Compound  Symmetry  Method  Remark  E_form [eV atom⁻¹]
MgRh5Al4  P4/mmm  DFT (r2SCAN)  -  -1.08
Fe6Al2C  P4/mmm  DFT (r2SCAN)  -  -0.08
tetragonal YFe2Ga2C (yttrium iron gallium carbide)  No. 123  DFT (r2SCAN)  -  -0.23
rhombohedral Na4CeY3Se8 (sodium cerium yttrium selenide)  No. 166  r2SCAN+rVV10  -  -1.98
Sc2Pt8As  P4/mmm  DFT (r2SCAN)  -  -0.94
cubic Sc3AlO (scandium aluminum oxide)  No. 221  DFT-PBEsol  -  -1.55
orthorhombic TaW2Si6 (tantalum tungsten silicide)  No. 21  TPSS  doubtful: it includes the strain energy of another functional's geometry  -0.41
HfTi2AlB  P4/mmm  DFT (r2SCAN)  -  -0.43
cubic VRu3 intermetallic  No. 221  MACE-MPA-0 (machine-learned potential)  -  -0.07
Tl5PbSi3  P-3m1  DFT (r2SCAN)  -  0.04
HoPdSb  F-43m  DFT (r2SCAN)  -  -1.26
skutterudite LaOs4Sb12  -  SCAN  -  -0.26